DFT results

1. Ru2CoCu [P-6m2, hexagonal]: PBEsol unit cell volume 49.05 Å³, number of atoms in the cell 4, volume per atom 12.26 Å³
2. La3Rh4Ga4 [Immm]: PBEsol conventional cell volume 445.7 Å³, number of atoms in the cell 22
3. B2 TiCu [Pm-3m, cubic]: AM05 (remark: doubtful) volume of the conventional unit cell 27.69 Å³, number of atoms in the cell 2
4. SbO(PO4) [C2/c]: r2SCAN+rVV10 volume of the unit cell (28 atoms) 344.1 Å³
5. Ba2RhNbO6 [Fm-3m]: PET-MAD-S 1.6 (machine-learned potential) cell volume V 531.1 Å³, number of formula units Z 4
6. RuV2O6 [Pnnm, orthorhombic]: r2SCAN+U volume of the conventional unit cell 182.0 Å³, number of formula units Z 2, volume per atom 10.11 Å³
7. ordered Hf0.5Ti0.5Si2 [Amm2, orthorhombic]: PET-OMat-S (machine-learned potential) conventional cell volume 184.9 Å³, number of atoms in the cell 12, volume per atom 15.41 Å³
8. Pd2LiAg3H4 [Amm2, orthorhombic]: PET-OMat-S (machine-learned potential) unit-cell volume (Z = 2) 226.3 Å³, volume per atom 11.32 Å³
9. CoFe [P-6m2, hexagonal]: MACE-MPA-0 (machine-learned potential) unit cell volume 23.17 Å³, number of atoms in the cell 2
10. Ca5Ag [C2/m, monoclinic]: r2SCAN unit cell volume (12 atoms) 445.8 Å³
11. MgZn2-type HfAl2: r2SCAN unit-cell volume (12 atoms) 205.0 Å³
12. Hf5C2N3 [R-3m, rhombohedral]: SevenNet-l3i5 (machine-learned potential) conventional cell volume (hexagonal axes) 361.5 Å³, number of atoms in the cell 30, volume per atom 12.05 Å³
13. LiAg2Al [Fm-3m, cubic]: MACE-MPA-0 (machine-learned potential) volume of the unit cell 254.4 Å³, number of formula units Z 4
14. cerium oxyfluoride [P6_3/mmc, hexagonal]: r2SCAN conventional cell volume (6 atoms) 81.43 Å³, volume per atom 13.57 Å³
15. Fe8N7 [P-42m, tetragonal]: r2SCAN cell volume 167.0 Å³, number of formula units Z 1
16. Zr3Ti3Sn2Ga [P-62m, hexagonal]: r2SCAN cell volume 181.2 Å³, number of formula units Z 1